Computed values

We ran r²SCAN on TiNb4 (I4/m) and found that its volume of the unit cell (40 atoms) is 714.0 Å³.

When HfZr4Al (Amm2) is calculated with rMS-RPBEl, the volume of the unit cell is 262.8 Å³ and the number of formula units Z is 2.

We ran r2SCAN+U on Sr3FeO5 (Immm) and found that its volume of the unit cell is 257.0 Å³, its number of atoms in the cell is 18 and its volume per atom is 14.28 Å³.

We ran r²SCAN on Sr2MnPd4As3 (P-4m2) and found that its volume of the unit cell (Z = 1) is 198.4 Å³.

When UPtAs2 (P4/nmm) is calculated with PET-OMat-S (machine-learned potential), the volume of the unit cell is 150.8 Å³, the number of atoms in the cell is 8 and the volume per atom is 18.85 Å³.

When SrGe2Te3 (P-3m1) is calculated with GGA-PBEsol, the volume of the unit cell (6 atoms) is 175.1 Å³ and the volume per atom is 29.18 Å³.

We ran GGA-PBEsol on CaF2-type CoSi2 and found that its volume of the unit cell (12 atoms) is 149.9 Å³.

We ran PET-OMAD-S (machine-learned potential) on SnZn4SeTe4 (Cm) and found that its volume of the unit cell (Z = 2) is 523.0 Å³ and its volume per atom is 26.15 Å³.

We ran r²SCAN on Rb3RuO5 (P3121) and found that its volume of the unit cell is 518.4 Å³ and its number of atoms in the cell is 27.

We ran HSE on GeS2 (F222) and found that its volume of the unit cell is 5187 Å³ and its number of formula units Z is 32.

We ran rSCAN on Hf2W3N5 (I4/mmm) and found that its volume of the unit cell is 213.8 Å³ and its number of formula units Z is 2.

When Nd5Ni2Sb (I4/mcm) is calculated with r²SCAN, the volume of the unit cell is 854.7 Å³ and the number of atoms in the cell is 32.

We ran r2SCAN+rVV10 on PdSb7Te16F48 (P1) and found that its volume of the unit cell is 1284 Å³, its number of atoms in the cell is 72 and its volume per atom is 17.84 Å³.

We ran r²SCAN on HfZrCoNi (Amm2) and found that its volume of the unit cell is 128.0 Å³ and its number of formula units Z is 2.

When BaCoSi2O6 (Pmmm) is calculated with r2SCAN+U, the volume of the unit cell is 105.1 Å³, the number of formula units Z is 1 and the volume per atom is 10.51 Å³.

We ran PET-MAD-S 1.6 (machine-learned potential) on InMo3 (Fm-3m) and found that its volume of the unit cell (16 atoms) is 267.5 Å³.

When YAgTe2 (P3m1) is calculated with HSE, the volume of the unit cell is 128.0 Å³, the number of formula units Z is 1 and the volume per atom is 31.99 Å³.

When K2CaCdP2 (P-4m2) is calculated with LDA, the volume of the unit cell is 154.5 Å³ and the number of atoms in the cell is 6.

When SrCaMgBi2 (Cmc21) is calculated with r2SCAN+rVV10, the volume of the unit cell (20 atoms) is 651.8 Å³.

When NaCl-type CaSe is calculated with PET-MAD-S 1.6 (machine-learned potential), the volume of the unit cell (Z = 4) is 209.9 Å³.

When Sr6Ir3Zn2Cd (Cm) is calculated with HISS, the volume of the unit cell (Z = 2) is 822.3 Å³ and the volume per atom is 34.26 Å³.

When ZrO2 (P42/nmc) is calculated with r²SCAN, the volume of the unit cell (6 atoms) is 67.86 Å³.

When VTiGe4 (C2/m) is calculated with r2SCAN+SOC, the volume of the unit cell (Z = 2) is 183.1 Å³.

When Ca2Pt2Zn (Immm) is calculated with PET-OMAD-S (machine-learned potential), the volume of the unit cell is 203.9 Å³, the number of atoms in the cell is 10 and the volume per atom is 20.39 Å³.

We ran GGA-PBEsol on In2GaAlN4 (P3m1) and found that its volume of the unit cell is 105.2 Å³ and its number of formula units Z is 1.

We ran r²SCAN on Ac2Ni2Sn (Immm) and found that its volume of the unit cell is 244.4 Å³, its number of atoms in the cell is 10 and its volume per atom is 24.44 Å³.

When Zr3S5Te (P3m1) is calculated with r2SCAN+D3(BJ)-ATM, the volume of the unit cell is 218.2 Å³, the number of formula units Z is 1 and the volume per atom is 24.24 Å³.

When HfTiNiIr (F-43m) is calculated with r²SCAN, the volume of the unit cell (16 atoms) is 248.0 Å³.

When AlB2-type HfB2 (P6/mmm) is calculated with GGA-PBE, the volume of the unit cell (3 atoms) is 29.66 Å³ and the volume per atom is 9.887 Å³.

When BaYF5 (P4/mmm) is calculated with BLYP, the volume of the unit cell is 106.5 Å³ and the number of formula units Z is 1.

When WMo2S3Se3 (Cm) is calculated with MACE-MPA-0+D3(BJ) (machine-learned potential), the volume of the unit cell is 340.1 Å³, the number of formula units Z is 2 and the volume per atom is 18.89 Å³.

We ran r²SCAN on LaMoRu4Ge3 (I4mm) and found that its volume of the unit cell is 300.1 Å³, its number of atoms in the cell is 18 and its volume per atom is 16.67 Å³.